Computed values

K₃Ag₃P₂ (space group #166); HSEsol; computed E_g (direct): 1.75 eV; density: 4.02 g/cm3; decomposition energy ΔE_d (compound minus competing phases): -47 meV per atom
PdSe2Br6 (space group P-1); hybrid DFT (HSE06); computed E_g (direct): 2.42 eV
Te₂IBr (space group #12); HSE06+D3; computed E_g (direct): 1.64 eV; density: 5.53 g/cm3; decomposition energy ΔE_d (compound minus competing phases): 13 meV per atom
CsTiF₄ (space group #63); DFT (r2SCAN); computed E_g (direct): 1.10 eV